DFT results

With r2SCAN meta-GGA, we obtain for Mn5Co6Al [Cmmm, No. 65] an E_p,mid/E_p,max of the three principal plasma energies of 0.88, a flat-surface solar absorptance of 45 %, a visible light transmittance of a film 10 nm thick of 20 %, a quasi-static Q_LSPR (−ε_1/ε_2) at 633 nm of 0.00, an optical reflectance for 633 nm light of 45 % and an absolute reflectance anisotropy between polarizations at 633 nm of 1 points.

With r2SCAN meta-GGA, we obtain for NbWB [Cmcm, No. 63] an E_p,mid/E_p,max of the three principal plasma energies of 0.95, a flat-surface solar absorptance of 43 %, a visible light transmittance of a film 200 nm thick of 0.00 %, a quasi-static Q_LSPR (−ε_1/ε_2) at 555 nm of 0.00, an optical reflectance for 555 nm light of 54 % and an absolute reflectance anisotropy between polarizations at 555 nm of 1 points.